r²SCAN run on NiRhCu6 [P4/mmm] finished: bulk modulus = 183 GPa
r2SCAN+U run on CoZnCa4Si4O14 [P-4] finished: cobalt site moment = 2.50 Bohr magnetons
r²SCAN run on BiInRh [F-43m] finished: wavelength at the reflectance minimum = 690 nm, reflectance R(λ_dip) = 54 %
r2SCAN+rVV10 run on BaSrMnS3 [Pnma] finished: 1D u_rms(Ba) at 298 K = 0.095 Å, 1D u_rms(Sr) at 298 K = 0.108 Å, 1D u_rms(Mn) at 298 K = 0.100 Å, 1D u_rms(S) at 298 K = 0.101 Å
r2SCAN+rVV10 with HSE06 band edges run on MoSeS [P-3m1], substitutional fluorine on the selenium site finished: ZPL energy for electron capture by the +1 charge state = 0.81 eV, Franck-Condon shift dFC for capture of an electron by a center of charge +1 = 0.30 eV, mean energy of the phonons coupled to electron capture by a center of charge +1 = 25 meV, HR factor S, lower limit (e⁻ capture, charge state +1) = 11.7, classical barrier for electron capture by multiphonon emission at a center of charge +1 = 0.22 eV, PL peak position for radiative electron capture by the +1 charge state = 0.51 eV
r²SCAN run on Pd5RhLa6 [Immm] finished: average interband ε₂ between 800 and 2500 nm = 9.3
r²SCAN run on Al4RuLa [Pmma] finished: volume-normalized absorption cross section of a small nanosphere in water (400–700 nm) = 14 μm²/μm³, volume-normalized absorption cross section of a small nanosphere in water (700–1350 nm) = 4.4 μm²/μm³
r2SCAN+rVV10 and r2SCAN run on BaAu2GeS4 [I222] finished: maximum thin-film energy harvesting figure of merit = 0.35 GPa
r2SCAN+rVV10 with HSE06 band edges run on PrOBr [P4/nmm], praseodymium vacancy finished: ZPL energy for electron capture by the -2 charge state = 3.69 eV, Franck-Condon shift dFC for capture of an electron by a center of charge -2 = 1.05 eV, mean energy of the phonons coupled to electron capture by a center of charge -2 = 30 meV, HR factor S, lower limit (e⁻ capture, charge state -2) = 35.4, classical barrier for electron capture by multiphonon emission at a center of charge -2 = 1.67 eV, PL peak position for radiative electron capture by the -2 charge state = 2.64 eV
r2SCAN+SOC run on PbCaBa [Pnma], electron carriers (remark: The undoped crystal's own electrons and holes change the coefficient by 10 μV/K or more up to 10¹⁹ per cm³ at 600 K and up to 10²⁰ at 900 K, and the second set's often at heavier doping and lower temperature too. Those values hang on the gap, and on giving electrons and holes the same relaxation time. r2SCAN usually makes a gap too narrow) finished: maximum S²σ/τ at 600 K = 14 ×10¹⁰ W/(m K² s), maximum S²σ/τ at 900 K = 21 ×10¹⁰ W/(m K² s)
r²SCAN run on AgLaSb2 [P4/nmm] finished: resistivity temperature coefficient α at 300 K = 0.34 % per K, volume resistivity at 77 K = 6.6 micro-ohm cm, resistivity of a 8 nm nanowire along the most favorable of the three axes at 300 K = 44 micro-ohm cm, 300 K current-weighted mean free path of conduction electrons = 11 nm, Drude relaxation time at 300 K = 8.0 fs, carrier thermal conductivity at 300 K according to the Wiedemann–Franz law = 25 W m⁻¹ K⁻¹
r²SCAN run on suanite (Mg2B2O5) finished: 2p orbital population per B atom (occupied states) = 1.1, mean energy of the filled boron 2p states measured from the valence band edge = -4.55 eV, 2p orbital population per O atom (occupied states) = 5.1, mean energy of the filled oxygen 2p states measured from the valence band edge = -2.73 eV
PBEsol+SOC run on Bi4Si3O12 [I-43d], substitutional chromium on the silicon site, substitution level 1/6 finished: net spin magnetization integrated over the cell = 1.984 Bohr magnetons, largest local spin magnetic moment μ_spin = 1.707 Bohr magnetons, maximum absolute local orbital moment = 0.068 Bohr magnetons
r²SCAN run on Hg2Ag2BaO4 [P4/nbm] finished: shear modulus μ = 20.3 GPa, E-modulus = 54.5 GPa, Poisson's coefficient ν = 0.34, mass per unit volume = 8.24 g cm⁻³, bulk modulus of elasticity = 56.3 GPa, elastic anisotropy (universal index) = 0.66
r2SCAN+rVV10 run on Fm-3m Tl2PtCl6(110) on P41212 SiO2(100) finished: interface dipole potential = 0.319 eV
r²SCAN run on Ta2S [Pbcm] finished: Ta a-axis RMS displacement at 298 K = 0.056 Å, square root of the b-axis mean-square displacement of Ta at 298 K = 0.061 Å, rms displacement of Ta along c at 298 K = 0.062 Å, S a-axis RMS displacement at 298 K = 0.065 Å, square root of the b-axis mean-square displacement of S at 298 K = 0.074 Å, rms displacement of S along c at 298 K = 0.072 Å